DFT results

Fe0.267Co0.733Al (space group #221), random alloy / r2SCAN / mean absolute spin magnetic moment within Co atomic spheres 0.07 μB / mean absolute spin magnetic moment within Fe atomic spheres 0.55 μB
Au(100) on BaHI(001) / r2SCAN+rVV10 / d_min (film–substrate) 3.03 Å / interfacial dipole 0.670 eV
monoclinic Tl2TeI4Cl2 (space group #12) / r2SCAN+rVV10 / m* of holes at 2° from the c-axis 1.3 m_0 / hole eff. mass (b direction) 1.5 m_0 / hole effective mass at 2° from the normal to the bc plane 7.3 m_0
triclinic PuC10O2N2H10Cl4 (space group #2) / r2SCAN+rVV10 / magnetization 0.064 T